{"compound": "C17H11LaO11", "space_group": "No. 2", "method": "DFT-HSE06", "theoretical direct band gap [eV]": 4.10, "theoretical Eg^SOC [eV]": 4.08}
{"compound": "AgCoO2(0001) with a Ti5Si3(10-10) overlayer", "method": "r2SCAN+rVV10", "remark": "this method failed a lab check: work of separation", "work of separation [J m⁻²]": 2.92}
{"compound": "Cu2Mg2Sb4Sr3", "space_group": "No. 164", "method": "r2SCAN+rVV10 and r2SCAN", "electron Fröhlich coupling constant": 0.597, "electron-polaron binding energy Eb [meV]": 13, "electron-polaron mass m_pol [mₑ]": 0.42, "hole–LO-phonon Fröhlich coupling αh": 0.408, "hole-polaron binding energy Eb [meV]": 8.7, "effective mass of the hole polaron [mₑ]": 0.24}
{"compound": "double-layer GaSe", "method": "r2SCAN+rVV10", "remark": "this method failed a lab check: work of separation", "work of separation [J m⁻²]": 0.238}
{"compound": "β-O2Se", "system": "T = 300 K", "method": "r2SCAN+rVV10", "100 × F_cubic/F_harmonic at classical thermal displacements": 15, "4ph percentage of the scattering rate of heat-carrying modes": 26, "Wigner coherence term as a percentage of total κL": 13}
{"compound": "Ti2Mn3Si", "space_group": "R-3m", "system": "double counting: fixed, bands: pbesol, kelvin: 300", "method": "PBEsol+DMFT at 300 K with a fixed double counting, paramagnetic", "DMFT bandgap Eg in the PM phase [eV]": 0.0, "m*/m_band (DMFT)": 1.89, "DMFT Sommerfeld coefficient Cel/T per formula unit [mJ/(mol K²)]": 28.1, "largest persistent on-site moment along one axis in the paramagnetic DMFT solution [μ_B]": 0.51, "largest DMFT instantaneous on-site magnetic moment (z component) [μ_B]": 2.16}
{"compound": "NiRu4Y5", "space_group": "No. 123", "system": "(110) surface plane, film thickness 9.5 Å", "method": "DFT-HSE06", "theoretical energy gap [eV]": 0.0}
{"compound": "MnO7P2Zn", "space_group": "No. 14", "system": "T = 300 K", "method": "r2SCAN+U", "κph [W/m·K]": 3.0, "lattice contribution to thermal conductivity in the isotopically pure limit [W/m·K]": 3.0, "lattice thermal conductivity at a grain size of 100 nm [W/m·K]": 2.3, "phonon thermal diffusivity [mm²/s]": 1.2, "CV [MJ/(m³ K)]": 2.42, "heat-capacity-weighted mean anharmonic linewidth relative to frequency (%)": 2.7}